Within DFT-r2SCAN, calcite-type InBO3 [R-3c] is found to have a max. AOFM for longitudinal acoustic waves of 1.01 10⁻¹⁵ s³/kg, a maximum Brillouin figure of merit n⁷p²/(ρv) of 28.1 10⁻⁹ m² s/kg, an orientation-averaged dn/dp of -1.55 10⁻³ per GPa and a stress-optical constant C_max of 4.49 per TPa.